DFT results

Calculations on RuNiSi4 (R-3m) with MACE-MPA-0 (machine-learned potential) yield a volume of the unit cell (hexagonal axes) of 258.7 Å³ and a number of atoms in the cell of 18.

With PET-OMat-S+D3(BJ) (machine-learned potential), we obtain for As2Te2S (C2/m) a volume of the unit cell (Z = 4) of 500.9 Å³.

With r2SCAN+rVV10, we obtain for Sr3Mn2O8 (R-3m) a unit cell volume (hexagonal axes, 39 atoms) of 526.5 Å³ and a volume per atom of 13.50 Å³.

Calculations on CdIn2SnAs4 (I-42m) with r2SCAN+rVV10 yield a cell volume V of 448.8 Å³, a number of formula units Z of 2 and a volume per atom of 28.05 Å³.